cubic Li₃Au (Fm3̄m, cubic) | PET-OMAD-S (machine-learned potential) | cell volume (Z = 4): 239.9 Å³